r2SCAN gives CaHgGe (space group P63mc) a principal component of the electric field gradient at the calcium site of 0.44 ×10²¹ V/m², a η of the EFG at Ca of 0.00, a Ca quadrupolar coupling constant C_Q (absolute value) of 0.435 MHz, a highest Ca NQR frequency of 0.093 MHz and a η of the EFG at Ge of 0.00. r2SCAN predicts that tetragonal ZrTiIr4Cu2 (space group P4/mmm) (under an applied pressure of 6 GPa) has a dilatation ΔV/V of -2.282 %. r²SCAN+rVV10 gives Na(110)/tetragonal zirconia-structured ZrO2(101) an interfacial separation of 1.96 Å. r2SCAN gives MgZr3Ti (space group C2/m) an ε_1 at 633 nm of -3.5 and an optical dielectric constant (imaginary part, 633 nm) of 25. PBEsol gives orthorhombic Mn3FePt2Ni6 (space group Pmm2) an electronic density of states near the Fermi level (within about 0.4 eV) of 1.063 states/eV per atom, a spin polarization near E_F of 14.49 % and a maximum site-projected spin moment of 3.291 Bohr magnetons. HSE06 predicts that a vacancy on the Ti sublattice (VTi) in monoclinic Hf2TiS6 (space group C2/m) has a transition level (2+/0) above E_v of 0.51 eV, a transition level (2+/0) below E_c of 0.80 eV, a transition level (0/2−) above E_v of 0.90 eV and a transition level (0/2−) below E_c of 0.41 eV. r2SCAN gives MgIn2HfO6 (space group R3) (-3% uniaxial strain along [11-20]) a theoretical band-gap energy of 3.25 eV. r2SCAN predicts that rhombohedral Ta2AlC (space group R3m) has a volume per atom of 14.3 Å^3/atom. r2SCAN gives cubic Co2ZrIn (space group Fm-3m) an ε_1 at 633 nm of 12 and an optical dielectric constant (imaginary part, 633 nm) of 18. r2SCAN gives tetragonal CaHfAu2 (space group P4/mmm) an interband contribution to ε_2 at 3 eV of 7.8 and an interband contribution to ε_2 at 5 eV of 7.7. r2SCAN predicts that orthorhombic InAlN2 (space group Pna21) has a shear modulus of 90 GPa and an elastic modulus of 230 GPa. r²SCAN+rVV10 predicts that Pm-3m LaPb3(100) on P2/c InTaO4(11-1) has a minimum distance across the interface d_min of 2.20 Å and a potential step due to the interface dipole of -1.31 eV.